Simulation summary

Crystal & Space group & Method & Result \\
\hline
Pr2BiN (praseodymium bismuth nitride) & P4/nmm & r2SCAN+rVV10 & Pr 5d PDOS at E_F (states/eV/Pr atom) 0.094; Bi 6s PDOS at E_F (states/eV/Bi atom) 0.001; Bi 6p PDOS at E_F (states/eV/Bi atom) 0.22; N 2p PDOS at E_F (states/eV/N atom) 0.089 \\
AgSn2GeAs4 & I-42m & r2SCAN+rVV10 & As 4p PDOS at E_F (states/eV/As atom) 0.24 \\
Co-Pt compound Co2Pt & Cmcm & r2SCAN & Co 3d PDOS at E_F (states/eV/Co atom) 0.52; Pt 5d PDOS at E_F (states/eV/Pt atom) 0.27 \\
SrPt2GaGe (strontium platinum gallium germanide) & P4/nmm & r2SCAN & Sr 4d PDOS at E_F (states/eV/Sr atom) 0.48; Pt 5d PDOS at E_F (states/eV/Pt atom) 0.37; Ga 4s PDOS at E_F (states/eV/Ga atom) 0.050; Ga 4p PDOS at E_F (states/eV/Ga atom) 0.63; Ge 4s PDOS at E_F (states/eV/Ge atom) 0.075; Ge 4p PDOS at E_F (states/eV/Ge atom) 0.47 \\
Mg-Ru-Ga compound Mg3RuGa2 & Immm & r2SCAN & Ru 4d PDOS at E_F (states/eV/Ru atom) 0.60; Ga 4s PDOS at E_F (states/eV/Ga atom) 0.057; Ga 4p PDOS at E_F (states/eV/Ga atom) 0.45 \\
ZrFe4P12 (zirconium iron phosphide) & Im-3 & r2SCAN & Zr 4d PDOS at E_F (states/eV/Zr atom) 0.48; Fe 3d PDOS at E_F (states/eV/Fe atom) 0.084; P 3p PDOS at E_F (states/eV/P atom) 0.026 \\
Ta5Sb (tantalum antimonide) & Cmmm & r2SCAN & Ta 5d PDOS at E_F (states/eV/Ta atom) 0.71; Sb 5s PDOS at E_F (states/eV/Sb atom) 0.026; Sb 5p PDOS at E_F (states/eV/Sb atom) 0.052 \\
Ba-Zn-Ga compound Ba2ZnGa7 & P-4m2 & r2SCAN & Ba 5d PDOS at E_F (states/eV/Ba atom) 0.30; Zn 3d PDOS at E_F (states/eV/Zn atom) 0.011; Ga 4s PDOS at E_F (states/eV/Ga atom) 0.040; Ga 4p PDOS at E_F (states/eV/Ga atom) 0.28 \\
Mn-Zn compound MnZn2 & I41/amd & r2SCAN & Mn 3d PDOS at E_F (states/eV/Mn atom) 1.02; Zn 3d PDOS at E_F (states/eV/Zn atom) 0.013 \\
Ba3TlBr (barium thallium bromide) & P21/m & r2SCAN+rVV10 & Ba 5d PDOS at E_F (states/eV/Ba atom) 0.52; Tl 6s PDOS at E_F (states/eV/Tl atom) 0.021; Tl 6p PDOS at E_F (states/eV/Tl atom) 0.63; Br 4p PDOS at E_F (states/eV/Br atom) 0.017 \\
Sc2Co21B6 (scandium cobalt boride) & Fm-3m & r2SCAN & Sc 3d PDOS at E_F (states/eV/Sc atom) 0.22; Co 3d PDOS at E_F (states/eV/Co atom) 1.00; B 2p PDOS at E_F (states/eV/B atom) 0.22 \\
Hf2Co3Si (hafnium cobalt silicide) & P63/mmc & r2SCAN & Hf 5d PDOS at E_F (states/eV/Hf atom) 0.51; Co 3d PDOS at E_F (states/eV/Co atom) 0.83; Si 3p PDOS at E_F (states/eV/Si atom) 0.35 \\
Sr-Au-Al compound Sr3Au2Al4 & C2/m & r2SCAN & Sr 4d PDOS at E_F (states/eV/Sr atom) 0.42; Au 5d PDOS at E_F (states/eV/Au atom) 0.075; Al 3p PDOS at E_F (states/eV/Al atom) 0.62 \\
CeRuAsO & P4/nmm & r2SCAN & Ce 5d PDOS at E_F (states/eV/Ce atom) 0.10; Ce 4f PDOS at E_F (states/eV/Ce atom) 1.57; Ru 4d PDOS at E_F (states/eV/Ru atom) 0.54; As 4s PDOS at E_F (states/eV/As atom) 0.004; As 4p PDOS at E_F (states/eV/As atom) 0.098; O 2p PDOS at E_F (states/eV/O atom) 0.032 \\
Mg-Ag compound Mg15Ag & P-6m2 & r2SCAN & Ag 4d PDOS at E_F (states/eV/Ag atom) 0.029 \\
Sc-Ru-Ag compound Sc2RuAg & P4/mmm & r2SCAN & Sc 3d PDOS at E_F (states/eV/Sc atom) 0.46; Ru 4d PDOS at E_F (states/eV/Ru atom) 0.22; Ag 4d PDOS at E_F (states/eV/Ag atom) 0.048 \\
La2MnInS5 (lanthanum manganese indium sulfide) & Cmc21 & r2SCAN & La 5d PDOS at E_F (states/eV/La atom) 0.22; La 4f PDOS at E_F (states/eV/La atom) 0.078; Mn 3d PDOS at E_F (states/eV/Mn atom) 0.14; In 5s PDOS at E_F (states/eV/In atom) 0.95; In 5p PDOS at E_F (states/eV/In atom) 0.030; S 3p PDOS at E_F (states/eV/S atom) 0.13 \\
AuGaBr5 (gold gallium bromide) & C2/c & r2SCAN+rVV10 & Au 5d PDOS at E_F (states/eV/Au atom) 0.11; Ga 4s PDOS at E_F (states/eV/Ga atom) 0.00; Ga 4p PDOS at E_F (states/eV/Ga atom) 0.002; Br 4p PDOS at E_F (states/eV/Br atom) 0.045 \\
BaLaPd2Sn4 & Amm2 & r2SCAN & Ba 5d PDOS at E_F (states/eV/Ba atom) 0.35; La 5d PDOS at E_F (states/eV/La atom) 0.63; La 4f PDOS at E_F (states/eV/La atom) 0.090; Pd 4d PDOS at E_F (states/eV/Pd atom) 0.23; Sn 5s PDOS at E_F (states/eV/Sn atom) 0.052; Sn 5p PDOS at E_F (states/eV/Sn atom) 0.33 \\
Sc-Zr-Ti compound ScZr2Ti2 & P4/mbm & r2SCAN & Sc 3d PDOS at E_F (states/eV/Sc atom) 0.83; Zr 4d PDOS at E_F (states/eV/Zr atom) 1.10; Ti 3d PDOS at E_F (states/eV/Ti atom) 1.07 \\
GaRh3O6 (gallium rhodium oxide) & P2/m & r2SCAN & Ga 4s PDOS at E_F (states/eV/Ga atom) 0.024; Ga 4p PDOS at E_F (states/eV/Ga atom) 0.019; Rh 4d PDOS at E_F (states/eV/Rh atom) 0.40; O 2p PDOS at E_F (states/eV/O atom) 0.10 \\
Y-Ag-Zn compound Y2Ag3Zn & Pmm2 & r2SCAN & Y 4d PDOS at E_F (states/eV/Y atom) 1.15; Ag 4d PDOS at E_F (states/eV/Ag atom) 0.043; Zn 3d PDOS at E_F (states/eV/Zn atom) 0.008 \\
Mg-Ag-Sn compound Mg2Ag6Sn & C2/m & r2SCAN & Ag 4d PDOS at E_F (states/eV/Ag atom) 0.033; Sn 5s PDOS at E_F (states/eV/Sn atom) 0.068; Sn 5p PDOS at E_F (states/eV/Sn atom) 0.49 \\
Fe-Ir compound FeIr2 & C2/m & r2SCAN & Fe 3d PDOS at E_F (states/eV/Fe atom) 0.59; Ir 5d PDOS at E_F (states/eV/Ir atom) 0.79 \\
Ti-Pd-Cu-Au compound TiPdCuAu & I-4m2 & r2SCAN & Ti 3d PDOS at E_F (states/eV/Ti atom) 1.03; Pd 4d PDOS at E_F (states/eV/Pd atom) 0.18; Cu 3d PDOS at E_F (states/eV/Cu atom) 0.12; Au 5d PDOS at E_F (states/eV/Au atom) 0.085 \\
Sr2Au3Al & Pmm2 & r2SCAN & Sr 4d PDOS at E_F (states/eV/Sr atom) 0.53; Au 5d PDOS at E_F (states/eV/Au atom) 0.074; Al 3p PDOS at E_F (states/eV/Al atom) 1.14 \\
ordered W0.5Mo0.5B & Pmc21 & r2SCAN & W 5d PDOS at E_F (states/eV/W atom) 0.72; Mo 4d PDOS at E_F (states/eV/Mo atom) 0.85; B 2p PDOS at E_F (states/eV/B atom) 0.10 \\
BaAlSi (barium aluminum silicide) & P-6m2 & r2SCAN & Ba 5d PDOS at E_F (states/eV/Ba atom) 0.77; Al 3p PDOS at E_F (states/eV/Al atom) 0.32; Si 3p PDOS at E_F (states/eV/Si atom) 0.17 \\
Sr3LaBi4Cu2O12 & P1 & r2SCAN+U+rVV10 & O 2p PDOS at E_F (states/eV/O atom) 0.039 \\
Mg-Ir-Ag compound Mg6IrAg2 & P-3m1 & r2SCAN & Ir 5d PDOS at E_F (states/eV/Ir atom) 0.61; Ag 4d PDOS at E_F (states/eV/Ag atom) 0.042 \\
La5Ru3Ga2 & I213 & r2SCAN & La 5d PDOS at E_F (states/eV/La atom) 0.55; La 4f PDOS at E_F (states/eV/La atom) 0.081; Ru 4d PDOS at E_F (states/eV/Ru atom) 0.47; Ga 4s PDOS at E_F (states/eV/Ga atom) 0.050; Ga 4p PDOS at E_F (states/eV/Ga atom) 0.68 \\
Mg-Al compound Mg7Al13 & P-3m1 & r2SCAN & Al 3p PDOS at E_F (states/eV/Al atom) 0.26 \\